{"formula": "rhombohedral ordered In0.4Ga0.6P0.6As0.4", "sg": "R3m", "case": "+1% equibiaxial strain in (11-20)", "xc": "PBEsol", "ΔE vs. the undeformed cell [meV/atom]": 2.074, "mean in-plane stress σ_∥ (positive = tensile) [GPa]": 1.399}
{"formula": "VSe", "sg": "P63/mmc", "case": "-2% biaxial strain in the (0001) plane", "xc": "PET-OMat-S (machine-learned potential)", "remark": "not the ground state", "ΔE vs. the undeformed cell [meV/atom]": 9.969, "mean in-plane stress σ_∥ (positive = tensile) [GPa]": -4.262}
{"formula": "trigonal ordered K1.5Na0.5Mo0.5W0.5O4", "sg": "P3m1", "case": "under uniaxial strain of -0.5% in the [11-20] direction", "xc": "PBEsol", "ΔE vs. the undeformed cell [meV/atom]": 0.042, "uniaxial stress (tension positive) [GPa]": -0.182}
{"formula": "Mg2HfZrN4", "sg": "P2/m", "case": "-2% biaxial strain in the (001) plane", "xc": "PET-OMAD-S+D3(BJ) (machine-learned potential)", "ΔE vs. the undeformed cell [meV/atom]": 12.83, "mean in-plane stress σ_∥ (positive = tensile) [GPa]": -9.884}